Computed values

Nb6MoRu5 intermetallic [Immm]; DFT (r2SCAN); g(E_F) 0.88 per eV per atom
RhCu intermetallic [I4_1/amd]; MACE-MPA-0 (machine-learned potential); E_form 0.06 eV per atom
Hf2Pd2InSb [I-42d]; DFT (r2SCAN); E_form -0.73 eV per atom
Ca2AsI [R-3m], (11-20) surface plane, 4.3 Å slab; GW (G0W0 from r2SCAN); calculated band gap 3.12 eV
potassium yttrium indium iodide KYIn2I6 [R3]; DFT-PBEsol; E_form -1.20 eV per atom
YAcCr2O8 [F222]; r2SCAN+U; electron DOS effective mass 5.4 m₀; effective DOS N_c (T = 300 K) 3.2e+20 per cm³; energy of the next same-spin conduction band above the lowest conduction band 0.01 eV; spin splitting between the conduction band edges 0.75 eV; hole effective mass m_p* 7.1 m₀; m_h* (DOS) 11 m₀
AlB2-type TaB2 [P6/mmm]; PBEsol+SOC; ħω_p,a 8.8 eV; plasma energy along the c axis 9.3 eV
non-crystalline Ge–As–Sb–Se (26 at.% Ge, 19 at.% As, 14 at.% Sb and 41 at.% Se); r2SCAN with HSE06's shift (remark: a learned potential made the glass); refractive index n at λ = 1550 nm 3.800
VTaO4 [I-4m2], neutral V vacancy, 30-atom cell, from the pure elements; SOGGA (remark: doubtful: it includes the strain energy of another functional's geometry); ΔE_f 1.80 eV
cubic Y2O3 [Ia-3], As on Y's site, site 8a at 0 0 0; r2SCAN with HSE06 band edges; (2+/0) charge transition level above the VBM 2.49 eV; (2+/0) charge transition level below the CBM 3.17 eV; (0/2-) charge transition level above the VBM 4.38 eV; (0/2-) charge transition level below the CBM 1.28 eV
2H-tungsten disulphide [P6_3/mmc], O–H defect pair (O(S)–H(i)); hybrid DFT (HSE06); association energy (E_F at the VBM, positive = bound) 0.81 eV; association energy (E_F at midgap, positive = bound) 0.81 eV; association energy (E_F at the CBM, positive = bound) 0.28 eV; association energy (neutral defects, positive = bound) 0.61 eV
KLa(CO3)2 [C2/c]; DFT (r2SCAN); energy separation between the two highest valence bands 0.23 eV
monolayer HfS2 on W(110); r2SCAN+rVV10 (remark: the sheet didn't stay whole); work per unit area to rigidly separate the interface 2.38 J/m^2; equilibrium interlayer distance d_eq 2.25 Å; contact work function 4.94 eV; vacuum level (VL) shift due to the added sheet -0.110 eV
indium gallium arsenide InGa3As4 [Pmm2], Al substituting for In, 1 of 4 replaced; DFT-PBEsol; calculated widest gap in the density of states around E_F 0.262 eV; calculated energy gap between occupied and unoccupied states 0.262 eV [lab value: In0.25Ga0.75As (alloy, F-43m): band gap 1.18 eV (film, strained on GaAs, optical measurement)]
lithium cobalt gallium oxide Li3CoGa3O8 [R-3m]; r2SCAN+U; energy above the convex hull 53 meV/atom; ρ_calc 5.00 g cm⁻³
silver nickel fluoride Ag2Ni2F7 [Fd-3m]; r2SCAN+U; atomic volume 12.4 Å³/atom
V11Mn8Al5 intermetallic [P4/mmm]; DFT (r2SCAN); ρ_calc 5.68 g cm⁻³; cohesion energy 4.25 eV per atom; N(E_F) 0.38 per eV per atom
HfTi2IrAu2Al3 [Amm2]; DFT (r2SCAN); real part of the dielectric function at 633 nm -0.26; absorptive part ε_2 of the complex permittivity for 633 nm light 23
Hf2CuAl3 intermetallic [R-3m], (11-20) surface plane; DFT (r2SCAN); work function φ 4.32 eV
potassium iron osmium oxide K3FeOs2O9 [P-3m1]; r2SCAN+U; orbital-resolved DOS at E_F for Fe 3d (eV⁻¹ per Fe atom) 0.075; orbital-resolved DOS at E_F for Os 5d (eV⁻¹ per Os atom) 1.11; orbital-resolved DOS at E_F for O 2p (eV⁻¹ per O atom) 0.28
Ti2Co intermetallic [Cmcm]; DFT (r2SCAN); orbital-resolved DOS at E_F for Ti 3d (eV⁻¹ per Ti atom) 0.84; orbital-resolved DOS at E_F for Co 3d (eV⁻¹ per Co atom) 0.50
rubidium tantalum sulfide Rb4Ta2S11 [Pca2_1]; r2SCAN+rVV10 shifted to the HSE06 gap; static index of refraction (electronic only) 2.21; ε_∞ 4.88; n at 589 nm 2.35; Δn (long-wavelength limit) 0.075; birefringence at a wavelength of 589 nm 0.096; E_onset (direct absorption, α = 1/μm) 2.74 eV
Y2Co3Ga intermetallic [P6_3/mmc]; DFT (r2SCAN); Curie point T_c 849 K; T_MF 1460 K; Curie–Weiss temperature 1460 K; bandwidth of the spin-wave dispersion 860 meV
Sm5DyN6 [C2/m]; DFT (r2SCAN); effective mass of holes in a direction inclined at 5° to [10−1] 0.43 m₀; m_h* perpendicular to that direction 0.45 m₀
Mg3Se2S [Cc], (010) surface plane; DFT (r2SCAN); surface formation energy 0.58 J/m^2
rubidium silver niobium selenide Rb2AgNbSe4 [Fddd]; r2SCAN+rVV10 (remark: without LO-TO splitting); highest Γ-point phonon frequency 322 cm^-1
calcium mercury chloride Ca3HgCl8 [R-3m]; r2SCAN+rVV10; energy above the convex hull 40 meV/atom; cohesion energy 3.77 eV per atom; ρ_calc 3.11 g cm⁻³; formation energy per atom including spin-orbit coupling -2.274 eV per atom
BaCaPt2Zn2 intermetallic [P-3m1]; DFT (r2SCAN); magnitude of C_Q(Ca) 0.453 MHz; highest pure quadrupole resonance frequency of calcium 0.097 MHz; V_zz(Zn) 8.62 ×10²¹ V/m²; Zn quadrupolar asymmetry parameter η_Q 0.00; magnitude of C_Q(Zn) 25.4 MHz; highest pure quadrupole resonance frequency of zinc 7.62 MHz
potassium sodium scandium chloride KNaSc2Cl8 [P2/m]; r2SCAN+rVV10; electron band mass 2.50 m₀
MnIr2Al3 intermetallic [P4/mmm]; SOGGA; atomic volume 12.9 Å³/atom
calcium cobalt tungsten oxide Ca2CoWO6 [R3]; r2SCAN+U; maximum sphere-projected spin moment 2.60 μ_B
rubidium silver tin chloride RbAg2SnCl8 [P-1]; r2SCAN+rVV10; minimum silver–chlorine bond distance d_min 2.42 Å; minimum tin–chlorine bond distance d_min 2.42 Å; minimum rubidium–chlorine bond distance d_min 3.21 Å